Computed values

According to Boltzmann equation in r²SCAN+U, jacobsite (Fe2MnO4) (temperature: 300, grain: 50) has a r2SCAN+U BTE mode-averaged phonon linewidth normalized by frequency at room temperature of 1.95 % and a relative contribution of phonon coherences to the lattice thermal conductivity at room temperature (BTE, r2SCAN+U) of 3.01 %.